Calculated properties

ordoñezite (ZnSb₂O₆), hole-type charge carriers / HSE06 + spin-orbit coupling / Seebeck coefficient α for a doping density of 1e+18/cm³ at 900 K: 830 μV K⁻¹ / Seebeck coefficient α for a doping density of 1e+19/cm³ at 900 K: 632 μV K⁻¹ / Seebeck coefficient α for a doping density of 1e+20/cm³ at 900 K: 433 μV K⁻¹ / Seebeck coefficient α for a doping density of 1e+21/cm³ at 900 K: 235 μV K⁻¹